crystal & space group & theory & net magnetic moment [μB/atom] \\
\hline
MoVRbF$_6$ & Pmmm & r2SCAN+U+rVV10 & 0.00 \\
CdUO4 & Cmmm & DFT (r2SCAN) & 0.00 \\
MgMnFeF6 & P42nm & r2SCAN+U & 0.00 \\
CrKO$_2$ & Cmcm & r2SCAN+rVV10 & 0.00 \\